Computed values

| Formula | Symmetry | lab value | Method | Result |
|---|---|---|---|---|
| Rb2Pb(SeO4)2 | R-3m | - | DFT-r2SCAN | shear elastic modulus 19.9 GPa; Young's modulus of elasticity 51.7 GPa; Poisson's ratio σ 0.30; crystallographic density D$_{x}$ 5.20 g/cm^3; bulk modulus under hydrostatic loading 42.4 GPa; universal elastic anisotropy index 0.19 |
| GeO$_{2}$ | No. 119 | GeO2 (amorphous): shear modulus = 18 GPa, Poisson's ratio = 0.192; GeO2 (amorphous, vitreous): Young's modulus = 43.3 GPa (298 K); GeO2 (rutile, P42/mnm): bulk modulus = 257.6 GPa (ultrasonics); GeO2 (α, tetragonal, P42/mnm): density = 6.239 g/cm³ (293 K) | DFT-r2SCAN | shear elastic modulus 18.3 GPa; Young's modulus of elasticity 45.0 GPa; Poisson's ratio σ 0.23; crystallographic density D$_{x}$ 3.38 g/cm^3; bulk modulus under hydrostatic loading 26.9 GPa; universal elastic anisotropy index 0.45 |
| NaCl-type YbSe | - | bulk modulus = 61 GPa | r²SCAN+rVV10 | shear elastic modulus 46.1 GPa; Young's modulus of elasticity 110 GPa; Poisson's ratio σ 0.19; crystallographic density D$_{x}$ 8.65 g/cm^3; bulk modulus under hydrostatic loading 59.7 GPa; universal elastic anisotropy index 0.87 |
| BaSc$_{2}$Te$_{4}$ | No. 62 | - | r²SCAN+rVV10 | shear elastic modulus 27 GPa; Young's modulus of elasticity 68 GPa |
| antifluorite Sr$_{2}$Si | - | - | DFT-r2SCAN | shear elastic modulus 20 GPa; Young's modulus of elasticity 49 GPa |
| Mn$_{2}$GeWO$_{6}$ | No. 2 | - | r²SCAN+U | shear elastic modulus 55 GPa; Young's modulus of elasticity 147 GPa |
| K$_{2}$B$_{2}$S$_{7}$ | No. 15 | - | DFT-r2SCAN | shear elastic modulus 10.6 GPa; Young's modulus of elasticity 27.1 GPa; Poisson's ratio σ 0.28; crystallographic density D$_{x}$ 2.13 g/cm^3; bulk modulus under hydrostatic loading 17.6 GPa; universal elastic anisotropy index 2.5 |
| CaCo$_{5}$As$_{3}$ | No. 63 | - | DFT-r2SCAN | shear elastic modulus 67 GPa; Young's modulus of elasticity 171 GPa |
| Eu$_{5}$Pt$_{2}$ | No. 15 | - | DFT-r2SCAN | shear elastic modulus 15.4 GPa; Young's modulus of elasticity 40.4 GPa; Poisson's ratio σ 0.31; crystallographic density D$_{x}$ 8.83 g/cm^3; bulk modulus under hydrostatic loading 35.2 GPa; universal elastic anisotropy index 0.60 |
| Sc$_{6}$NiIr$_{5}$ | No. 65 | - | DFT-r2SCAN | shear elastic modulus 66.8 GPa; Young's modulus of elasticity 177 GPa; Poisson's ratio σ 0.32; crystallographic density D$_{x}$ 10.9 g/cm^3; bulk modulus under hydrostatic loading 167 GPa; universal elastic anisotropy index 0.46 |
| Lu2Fe4GeSiC2 | Pmma | - | DFT-r2SCAN | shear elastic modulus 81 GPa; Young's modulus of elasticity 206 GPa |
| Ag$_{2}$MgSnS$_{4}$ | No. 82 | - | DFT-r2SCAN | shear elastic modulus 14.7 GPa; Young's modulus of elasticity 40.7 GPa; Poisson's ratio σ 0.38; crystallographic density D$_{x}$ 4.23 g/cm^3; bulk modulus under hydrostatic loading 56.6 GPa; universal elastic anisotropy index 1.1 |
| ScTaMn$_{4}$ | No. 160 | - | DFT-r2SCAN | shear elastic modulus 88 GPa |
| WC-type HfS | No. 187 | - | DFT-r2SCAN | shear elastic modulus 101 GPa; Young's modulus of elasticity 251 GPa; Poisson's ratio σ 0.24; crystallographic density D$_{x}$ 10.2 g/cm^3; bulk modulus under hydrostatic loading 159 GPa; universal elastic anisotropy index 0.50 |
| Co$_{3}$Ga$_{2}$ | No. 166 | - | DFT-PBEsol | shear elastic modulus 56 GPa; Young's modulus of elasticity 153 GPa |
| Sr7PbS8 | P4/mmm | - | r²SCAN+rVV10 | shear elastic modulus 35 GPa; Young's modulus of elasticity 86 GPa |
| PdBe$_{12}$ | No. 139 | density = 3.169 g/cm³ (X-ray density) | DFT-r2SCAN | shear elastic modulus 77.9 GPa; Young's modulus of elasticity 195 GPa; Poisson's ratio σ 0.25; crystallographic density D$_{x}$ 3.24 g/cm^3; bulk modulus under hydrostatic loading 129 GPa; universal elastic anisotropy index 3.1 |
| Ba$_{4}$OSe$_{2}$S | No. 74 | - | r²SCAN+rVV10 | shear elastic modulus 23.4 GPa; Young's modulus of elasticity 60.0 GPa; Poisson's ratio σ 0.28; crystallographic density D$_{x}$ 5.03 g/cm^3; bulk modulus under hydrostatic loading 46.1 GPa; universal elastic anisotropy index 0.48 |
| Ni4InSb | P-6m2 | - | DFT-r2SCAN | shear elastic modulus 38 GPa; Young's modulus of elasticity 105 GPa |
| FeNi$_{6}$Cu | No. 225 | - | DFT-r2SCAN | shear elastic modulus 90 GPa; Young's modulus of elasticity 236 GPa |
| LaCo$_{2}$Ga$_{5}$ | No. 71 | - | DFT-r2SCAN | shear elastic modulus 50 GPa; Young's modulus of elasticity 127 GPa |
| jeppeite (K2Ti6O13) | C2/m | Young's modulus = 274 GPa (single crystal, 298 K, whisker, along its axis), density = 3.3 g/cm³ (single crystal, whiskers) | DFT-r2SCAN | shear elastic modulus 59.8 GPa; Young's modulus of elasticity 155 GPa; Poisson's ratio σ 0.30; crystallographic density D$_{x}$ 3.57 g/cm^3; bulk modulus under hydrostatic loading 121 GPa; universal elastic anisotropy index 0.62 |
| Ba(IO$_{3}$)$_{2}$ | No. 205 | - | DFT-r2SCAN | shear elastic modulus 5 GPa; Young's modulus of elasticity 12 GPa |
| Bi$_{8}$Se$_{3}$ | No. 166 | - | r²SCAN+rVV10 | shear elastic modulus 20 GPa; Young's modulus of elasticity 50 GPa |
| Sr$_{2}$Te$_{3}$O$_{8}$ | No. 15 | - | DFT-r2SCAN | shear elastic modulus 9.4 GPa; Young's modulus of elasticity 24.2 GPa; Poisson's ratio σ 0.29; crystallographic density D$_{x}$ 4.04 g/cm^3; bulk modulus under hydrostatic loading 19.0 GPa; universal elastic anisotropy index 2.8 |
| ZrGaAl$_{2}$ | No. 139 | - | DFT-r2SCAN | shear elastic modulus 87 GPa; Young's modulus of elasticity 206 GPa |
| Fe2(NH3)10OCl4·8NH3 | P-1 | - | r²SCAN+U+rVV10 | shear elastic modulus 5.8 GPa; Young's modulus of elasticity 15.4 GPa; Poisson's ratio σ 0.33; crystallographic density D$_{x}$ 1.35 g/cm^3; bulk modulus under hydrostatic loading 14.4 GPa; universal elastic anisotropy index 0.68 |
| Ba3SbP | P21/c | - | r²SCAN+rVV10 | shear elastic modulus 13.4 GPa; Young's modulus of elasticity 34.7 GPa; Poisson's ratio σ 0.29; crystallographic density D$_{x}$ 4.75 g/cm^3; bulk modulus under hydrostatic loading 25.7 GPa; universal elastic anisotropy index 1.6 |
| Sr$_{2}$Rh$_{3}$PtGa$_{4}$ | No. 115 | - | DFT-r2SCAN | shear elastic modulus 34.8 GPa; Young's modulus of elasticity 94.3 GPa; Poisson's ratio σ 0.35; crystallographic density D$_{x}$ 8.35 g/cm^3; bulk modulus under hydrostatic loading 108 GPa; universal elastic anisotropy index 0.17 |
| Mg$_{2}$TaNbN$_{4}$ | No. 10 | - | DFT-r2SCAN | shear elastic modulus 160 GPa; Young's modulus of elasticity 390 GPa; Poisson's ratio σ 0.22; crystallographic density D$_{x}$ 7.55 g/cm^3; bulk modulus under hydrostatic loading 230 GPa; universal elastic anisotropy index 0.15 |
| Rh3Pt3Sn2 | Pmmm | - | DFT-r2SCAN | shear elastic modulus 98.2 GPa; Young's modulus of elasticity 257 GPa; Poisson's ratio σ 0.31; crystallographic density D$_{x}$ 15 g/cm^3; bulk modulus under hydrostatic loading 224 GPa; universal elastic anisotropy index 0.14 |
| Cu$_{2}$MnSiS$_{4}$ | No. 31 | density = 3.74 g/cm³ (orthorhombic, calculated from X-ray cell) | DFT-r2SCAN | shear elastic modulus 30.3 GPa; Young's modulus of elasticity 80.9 GPa; Poisson's ratio σ 0.33; crystallographic density D$_{x}$ 3.82 g/cm^3; bulk modulus under hydrostatic loading 81.0 GPa; universal elastic anisotropy index 0.20 |